Calculated properties

We ran DFT-PBE on chernovite-(Y) (YAsO4) and found that its cell volume (Z = 4) is 323.2 Å³.
When Na2UF8 (I4/mmm) is calculated with DFT-HSE06, the conventional cell volume (22 atoms) is 330.0 Å³.
We ran HISS on Hg2CdTe3 (P-3m1) and found that its volume of the conventional unit cell is 167.0 Å³, its number of formula units Z is 1 and its volume per atom is 27.83 Å³.
When Y3Ge (P21/m) is calculated with DFT-r2SCAN, the conventional cell volume is 220.6 Å³ and the number of formula units Z is 2.
When Ni2Pd2Cu (Cmcm) is calculated with MACE-MPA-0 (machine-learned potential), the conventional cell volume (Z = 4) is 260.8 Å³.
We ran DFT-r2SCAN on Y3Ir3Si (C2/m) and found that its cell volume V is 569.0 Å³ and its number of formula units Z is 4.
When alpha-NaN3 is calculated with r²SCAN+rVV10, the cell volume V (Z = 2) is 107.9 Å³.
When TaO (R-3m) is calculated with DFT-r2SCAN, the conventional cell volume (hexagonal axes) is 66.30 Å³ and the number of atoms in the cell is 6.
When NaCaLaBr6 (P3) is calculated with HISS, the conventional cell volume (9 atoms) is 253.2 Å³.
We ran DFT (LDA) on CoAuIn3 (P3m1) and found that its conventional cell volume (5 atoms) is 93.40 Å³.
When BAs (P63/mmc) is calculated with vdW-DF2, the volume of the conventional unit cell is 82.60 Å³ and the number of formula units Z is 2.
When Bi2Si2O7 (P-1) is calculated with DFT-r2SCAN, the unit cell volume is 298.5 Å³ and the number of formula units Z is 2.
When 15R-ZnS (R3m) is calculated with PET-MAD-S 1.6 (machine-learned potential), the volume of the conventional unit cell (hexagonal axes) is 588.1 Å³ and the number of atoms in the cell is 30.
When BaYFe2O5 (P4/mmm) is calculated with r²SCAN+U, the unit cell volume is 115.4 Å³ and the number of atoms in the cell is 9.
We ran r²SCAN+rVV10 on K2Na2BaSb2 (R-3m) and found that its unit cell volume (hexagonal axes, 21 atoms) is 738.6 Å³ and its volume per atom is 35.17 Å³.
When NaAg3TiSe4 (P-43m) is calculated with DFT (LDA), the unit cell volume is 222.1 Å³ and the number of atoms in the cell is 9.
We ran r²SCAN+U on In4VF7 (Cm) and found that its volume of the unit cell is 458.2 Å³, its number of formula units Z is 2 and its volume per atom is 19.09 Å³.
We ran DFT-PBE on Ga2O3 (R-3) and found that its cell volume V (hexagonal axes) is 316.6 Å³ and its number of formula units Z is 6.
We ran rVV10 on Ca2HgNBi (P4/mmm) and found that its cell volume V (5 atoms) is 115.4 Å³.
When NaTlO2 (R-3m) is calculated with DFT-r2SCAN, the unit cell volume (hexagonal axes, Z = 3) is 161.2 Å³.
We ran DFT-r2SCAN on Ta2CoNi (Pmmm) and found that its conventional cell volume (Z = 1) is 55.71 Å³ and its volume per atom is 13.93 Å³.
We ran MACE-MPA-0 (machine-learned potential) on CsRbCa2Bi2 (P4mm) and found that its unit cell volume (6 atoms) is 262.4 Å³.
We ran optB88-vdW on α-Na2B4O7 and found that its cell volume is 584.5 Å³ and its number of atoms in the cell is 52.
When HfRuPdGa (I-4m2) is calculated with PET-OMAD-S (machine-learned potential), the volume of the unit cell (Z = 2) is 122.8 Å³.
We ran DFT-PBE on PtAu (P4/mmm) and found that its unit cell volume is 33.70 Å³, its number of atoms in the cell is 2 and its volume per atom is 16.85 Å³.
We ran r²SCAN-L on Y3AlC (Pm-3m) and found that its unit cell volume is 115.2 Å³, its number of atoms in the cell is 5 and its volume per atom is 23.04 Å³.
When PdCuAsO (P4/nmm) is calculated with DFT-r2SCAN, the unit cell volume (8 atoms) is 131.8 Å³.
We ran DFT-r2SCAN on NbV2Rh (Ama2) and found that its unit cell volume (16 atoms) is 234.4 Å³.
We ran DFT-r2SCAN on HfZrN2 (P-3m1) and found that its cell volume (8 atoms) is 94.67 Å³ and its volume per atom is 11.83 Å³.
We ran HSE06+D3 on defect chalcopyrite CdAl2Te4 (I-4) and found that its unit cell volume is 429.7 Å³ and its number of atoms in the cell is 14.
When NiIn2 (Fm-3m) is calculated with vdW-DF-cx, the volume of the unit cell is 233.7 Å³ and the number of formula units Z is 4.
We ran N12 on chalcopyrite-type ZnSiP2 and found that its cell volume V is 294.2 Å³ and its number of atoms in the cell is 16.